NiTe$_{2}$(0001)/SnS$_{2}$(0001) | r2SCAN+rVV10 | shortest distance across 3.75 Å | interface dipole -0.657 eV
R32 Ni3Se2(10-11) on Pnma MoO3(100) | r2SCAN+rVV10 | shortest distance across 1.90 Å | interface dipole -1.97 eV
Ag(111)/Ge$_{2}$Sb$_{2}$Te$_{5}$(0001) | r2SCAN+rVV10 | shortest distance across 2.79 Å | interface dipole 0.351 eV
Fd-3m C(100) on C2/c Ba2ZnO3(001) | r2SCAN+rVV10 | shortest distance across 1.27 Å
Fm-3m Cu(111) on P63/mmc Li3P(0001) | r2SCAN+rVV10 | shortest distance across 2.27 Å | interface dipole 2.88 eV
ZrIr$_{3}$(100)/MgS(100) | r2SCAN+rVV10 | shortest distance across 2.46 Å | interface dipole 2.06 eV
NbSe$_{3}$(10$\bar{2}$)/RbNdS$_{2}$(0001) | r2SCAN+rVV10 | shortest distance across 3.40 Å | interface dipole 2.76 eV
1T'-MoTe$_{2}$(001)/YF$_{3}$(010) | r2SCAN+rVV10 | shortest distance across 3.12 Å | interface dipole -0.07 eV
ZrSi$_{2}$(010)/NdSe$_{2}$(100) | r2SCAN+rVV10 | shortest distance across 2.64 Å
Gd$_{2}$BiO$_{2}$(001)/SrTa$_{2}$O$_{6}$(100) | r2SCAN+rVV10 | shortest distance across 2.39 Å | interface dipole 0.79 eV
Ag(100)/rhombohedral InSe(0001) | r2SCAN+rVV10 | shortest distance across 2.80 Å | interface dipole 0.00441 eV
Pm-3m MgAg(111) on Pca21 CoAsS(010) | r2SCAN+rVV10 | shortest distance across 2.33 Å | interface dipole -1.68 eV
YB$_{2}$(11$\bar{2}$0)/AgInS$_{2}$(110) | r2SCAN+rVV10 | shortest distance across 1.89 Å | interface dipole -1.87 eV
TaO$_{2}$(100)/SrMg$_{2}$Bi$_{2}$(0001) | r2SCAN+rVV10 | shortest distance across 1.97 Å
Ta(100)/Sr$_{3}$SiO(010) | r2SCAN+rVV10 | shortest distance across 1.93 Å | interface dipole 2.09 eV
I4/mcm CuAl2(101) on Fm-3m RbCl(100) | r2SCAN+rVV10 | shortest distance across 2.45 Å | interface dipole 1.40 eV
SiO$_{2}$(100) (P4$_{1}$2$_{1}$2)/RbSmO$_{2}$(10$\bar{1}$4) | r2SCAN+rVV10 | shortest distance across 1.58 Å | interface dipole 3.54 eV
Nb(111)/InSe(0001) (P6$_{3}$/mmc) | r2SCAN+rVV10 | shortest distance across 2.54 Å | interface dipole -1.29 eV
NiAl(110)/trigonal GeO$_{2}$(10$\bar{1}$1) | r2SCAN+rVV10 | shortest distance across 1.80 Å
SrTa$_{4}$O$_{11}$(10$\bar{1}$2)/TiS$_{3}$(001) | r2SCAN+rVV10 | shortest distance across 2.66 Å
Cmc21 WP2(010) on P21/m ZrS3(001) | r2SCAN+rVV10 | shortest distance across 3.31 Å | interface dipole 0.05 eV
TiRe(111)/WO$_{3}$(001) | r2SCAN+rVV10 | shortest distance across 2.01 Å | interface dipole -2.31 eV
ScGe(111)/Y$_{2}$GeO$_{5}$(20$\bar{1}$) | r2SCAN+rVV10 | shortest distance across 1.94 Å | interface dipole 1.19 eV
Ti$_{2}$O(10$\bar{1}$0)/P$_{2}$O$_{5}$(100) | r2SCAN+rVV10 | shortest distance across 1.93 Å | interface dipole -1.14 eV
CuSe$_{2}$(101)/RuAs$_{2}$(101) | r2SCAN+rVV10 | shortest distance across 2.46 Å | interface dipole 0.28 eV
TaSe$_{3}$(10$\bar{1}$)/Ge$_{4}$As$_{2}$Te$_{7}$(0001) | r2SCAN+rVV10 | shortest distance across 3.49 Å | interface dipole 0.568 eV
Nb$_{5}$Se$_{4}$(100)/PbSe(110) | r2SCAN+rVV10 | shortest distance across 2.61 Å
ZrRu(110)/Cu$_{2}$SnS$_{3}$(010) | r2SCAN+rVV10 | shortest distance across 2.45 Å | interface dipole -0.41 eV
Pm-3m ZrRu(110) on F-43m BP(110) | r2SCAN+rVV10 | shortest distance across 2.28 Å | interface dipole -0.59 eV
I41md NbAs(001) on Fd-3m Ge(100), fit 2 | r2SCAN+rVV10 | shortest distance across 2.58 Å
Pnma Ni2Si(001) on Ia-3 In2O3(110) | r2SCAN+rVV10 | shortest distance across 1.66 Å | interface dipole 1.14 eV
Ti$_{3}$AlC$_{2}$(0001)/MgSiN$_{2}$(010) | r2SCAN+rVV10 | shortest distance across 2.05 Å | interface dipole 1.63 eV